Formula & Symmetry & Theory & Result \\
\hline
I7 Tl1 & P2$_1$/m & HSE06 hybrid DFT & calculated electronic band gap 1.75 eV \\
K3ZnH5 & I4/mcm & r2SCAN+rVV10 & ρ$_{calc}$ 2.07 g/cm^3; signed distance to the hull of all other phases (positive above) -2 meV atom⁻¹; cohesive energy of the solid 2.12 eV/atom \\
Pd2AgSn & P-6m2 & GGA-PBE & volume per atom 20.3 A^3/atom \\
Li3PaSe4 & I-43m & r2SCAN+rVV10 & ρ$_{calc}$ 5.40 g/cm^3; cohesive energy of the solid 4.30 eV/atom \\